DFT results

We ran r2SCAN+rVV10 on CuNa2KO2 (#107) and found that its magnetization M is 0.00 Bohr magnetons per atom. We ran DFT (r2SCAN) on Ge2ON2 (#60) and found that its magnetization M is 0.00 Bohr magnetons per atom.